Simulation summary

1. LaFe4Si2 (space group I4/mcm): DFT (r2SCAN) magnetic moment per formula unit 9.49 μB
2. UPt4Cd (space group F-43m): DFT (r2SCAN) (remark: not the ground state) magnetic moment per formula unit 2.15 μB
3. FePdB2 (space group Amm2): DFT (PBEsol) (remark: another spin order may be lower) magnetic moment per formula unit 1.32 μB
4. Lu5Ta2N5 (space group I4/mmm): DFT (r2SCAN) magnetic moment 0.00 μB per formula unit